Compound & Symmetry & Theory & Remark & Threshold energy for direct absorption of 1 per micrometer [eV] & Calculated onset energy in excess of the band gap E$_g$ [eV] & Threshold energy for direct absorption of 10 per micrometer [eV] & α$_{direct}$ at λ = 589 nm [per μm] & Ideal solar cell efficiency for a 0.5 μm thick absorber with direct absorption only [%] \\
\hline
TlCr(SO$_4$)$_2$ & No. 147 & r2SCAN+U shifted to the HSE06 gap & - & 4.89 & 0.05 & 5.18 & 0.00 & 0.0 \\
PbCo2(AsO4)2 & R-3 & r2SCAN+U shifted to the HSE06 gap & - & 4.14 & 0.28 & 5.11 & 0.00 & 0.0 \\
C$_{20}$H$_{10}$F$_6$ & No. 15 & r2SCAN+rVV10 shifted to the HSE06 gap & - & 2.97 & 0.05 & 3.01 & 0.00 & 2.8 \\
NdAl3(BO3)4 & C2/c & r2SCAN shifted to the HSE06 gap & 4f levels left out & 7.21 & 0.30 & 8.06 & 0.00 & 0.0 \\
RaMg$_2$S$_3$ & No. 71 & r2SCAN shifted to the HSE06 gap & - & 3.83 & 0.65 & 4.52 & 0.00 & 0.2 \\
Rb$_2$CeAs$_2$O$_6$ & No. 164 & r2SCAN shifted to the HSE06 gap & - & 3.06 & 0.20 & 3.24 & 0.00 & 3.7 \\
KFeMo$_2$O$_8$ & No. 15 & r2SCAN+U shifted to the HSE06 gap & - & 4.04 & 0.15 & 4.31 & 0.00 & 0.0 \\
PbIn2Cl4 & Pbam & r2SCAN+rVV10 shifted to the HSE06 gap & - & 2.94 & 0.04 & 3.50 & 0.00 & 5.1 \\
Na$_2$CuZnF$_6$ & No. 14 & r2SCAN shifted to the HSE06 gap & - & 4.22 & 0.11 & 4.48 & 0.00 & 0.0 \\
C8H4N8 & P21 & r2SCAN+rVV10 shifted to the HSE06 gap & - & 3.92 & 0.01 & 3.94 & 0.00 & 0.1 \\
C$_{15}$H$_{15}$F$_3$N$_4$O$_2$ & No. 2 & r2SCAN+rVV10 shifted to the HSE06 gap & - & 3.37 & 0.02 & 3.38 & 0.00 & 1.9 \\
CsNaTiO$_3$ & No. 63 & r2SCAN shifted to the HSE06 gap & - & 5.28 & 0.11 & 5.55 & 0.00 & 0.0 \\
CsSr$_2$NpO$_5$ & No. 71 & r2SCAN shifted to the HSE06 gap & - & 4.57 & 1.28 & 5.15 & 0.00 & 0.5 \\
Cu$_4$O(AsO$_4$)$_2$ & No. 62 & r2SCAN shifted to the HSE06 gap & - & 3.49 & 0.05 & 3.56 & 0.00 & 1.3 \\
Sn3(PO4)2 & P21/c & r2SCAN shifted to the HSE06 gap & - & 4.69 & 0.33 & 4.89 & 0.00 & 0.0 \\
KCuZnS$_2$ & No. 67 & r2SCAN shifted to the HSE06 gap & - & 3.55 & 0.23 & 4.05 & 0.00 & 1.2 \\
Cs2KYBr6 & P21/c & r2SCAN+rVV10 shifted to the HSE06 gap & - & 5.86 & 0.11 & 5.97 & 0.00 & 0.0 \\
C$_{12}$H$_{34}$Cl$_6$O$_{14}$Tb$_2$ & No. 2 & r2SCAN+rVV10 shifted to the HSE06 gap & 4f levels left out & 7.04 & 0.10 & 7.35 & 0.00 & 0.0 \\
RhP$_3$O$_9$ & No. 2 & r2SCAN shifted to the HSE06 gap & - & 4.18 & 0.07 & 4.56 & 0.00 & 0.0 \\
Cu2Fe3Sb(PO4)6 & P1 & r2SCAN+U shifted to the HSE06 gap & - & 3.04 & 0.17 & 3.95 & 0.00 & 3.8 \\
C12H14O4Zn & Cc & r2SCAN+rVV10 shifted to the HSE06 gap & - & 6.41 & 0.05 & 6.94 & 0.00 & 0.0 \\
SrHo$_2$CuO$_5$ & No. 62 & r2SCAN shifted to the HSE06 gap & 4f levels left out & 3.86 & 0.01 & 3.90 & 0.00 & 0.1 \\
Mg$_2$ICl$_3$ & No. 164 & r2SCAN+rVV10 shifted to the HSE06 gap & - & 5.85 & 0.09 & 6.48 & 0.00 & 0.0 \\
C$_8$H$_{20}$Cl$_4$N$_2$Pb & No. 14 & r2SCAN shifted to the HSE06 gap+SOC & - & 3.05 & 0.00 & 4.09 & 0.00 & 3.8 \\